Simulation summary

r2SCAN run on ScIr2Ga (P4/mmm) finished: plasma frequency = 3.19 eV, Fermi-surface rms average of vF = 5.57 ×10⁵ m/s, bulk resistivity × electron mean free path = 31.5 ×10⁻¹⁶ Ω m², min. plasma freq. = 2.78 eV, maximum plasma frequency = 3.88 eV, ρ × λ (best axis) = 20.9 ×10⁻¹⁶ Ω m²